crystal, space group, method, result
Ag₁₁SrZn, C2/m, r²SCAN, mean Bader charge (Sr) 1.44 e; mean Bader charge (Ag) -0.15 e; mean Bader charge (Zn) 0.24 e
Ga₃InIr₄La₂, P4̄m2, r²SCAN, mean Bader charge (La) 1.67 e; mean Bader charge (Ir) -1.28 e; mean Bader charge (In) 0.53 e; mean Bader charge (Ga) 0.41 e
AlC₃Cl₆N₃, P1̄, r2SCAN+rVV10, mean Bader charge (Al) 2.47 e; mean Bader charge (C) 1.34 e; mean Bader charge (N) -1.29 e; mean Bader charge (Cl) -0.44 e
GeIr₃Y₄, Pmm2, r²SCAN, mean Bader charge (Y) 1.67 e; mean Bader charge (Ir) -1.84 e; mean Bader charge (Ge) -1.16 e
GdK₃O₈V₂, P2₁/m, r²SCAN, mean Bader charge (K) 0.86 e; mean Bader charge (Gd) 2.24 e; mean Bader charge (V) 2.22 e; mean Bader charge (O) -1.16 e
Ga₄Sr₅, C2/m, r²SCAN, mean Bader charge (Sr) 1.24 e; mean Bader charge (Ga) -1.55 e
C₂H₆MgO₆, Pbca, r2SCAN+rVV10, mean Bader charge (Mg) 1.78 e; mean Bader charge (H) 0.46 e; mean Bader charge (C) 1.70 e; mean Bader charge (O) -1.32 e
F₁₀MnSr₄, I4/m, r2SCAN+U, mean Bader charge (Sr) 1.72 e; mean Bader charge (Mn) 1.69 e; mean Bader charge (F) -0.85 e